Q: What does r2SCAN+rVV10 with HSE06 band edges give for Fm-3m KCl(100) on Pm-3m PbTiO3(100)?
A: The valence-band offset (KCl minus PbTiO3) is -1.37 eV and the conduction-band offset (KCl minus PbTiO3) is 2.51 eV.

Task: estimate the r2SCAN result for tetragonal GdH2O2Y (I-42d).
Answer: shear modulus μ 77 GPa and modulus of elasticity in tension 193 GPa